First-principles data

[r2SCAN+rVV10] monoclinic C4H12Cl4S2Zr (Cc): occupied Cl 3p band center relative to the valence band maximum = -1.96 eV
[r2SCAN+rVV10] monoclinic barium gadolinium iodide (BaGdI4) (C2/c): occupied I 5p band center relative to the valence band maximum = -4.69 eV